Simulation summary

According to DFT-LDA, Se substituting for As (site 5 of 5) in In8PAs7 in Pmm2 (1 in 14) (remark: doubtful: it includes the strain energy of another functional's geometry) has a substitution energy of -0.08 eV.

According to r²SCAN+rVV10 shifted to the HSE06 gap, orthorhombic BaAu2SnSe4 in I222 has a calculated absorption onset relative to the band gap of 0.85 eV, a threshold energy for direct absorption of 10 per micrometer of 2.47 eV, an absorption coefficient at 589 nm from direct transitions of 1.1 per μm and an ideal PCE at 0.5 μm absorber thickness (direct transitions only) of 14.3 %.

At the PET-OMAD-S (machine-learned potential) level, triclinic Zn2Hg4Se3S3 in P1 shows a lowest zone-center optical phonon frequency (negative if imaginary) of 23.79 cm^-1.

According to r²SCAN+rVV10, amorphous Zr0.84Ti0.16O2 (remark: a learned potential made the glass) has an average Born dynamical charge of oxygen of -2.60 e, an average Born dynamical charge of titanium of 4.95 e and an average Born dynamical charge of zirconium of 5.24 e.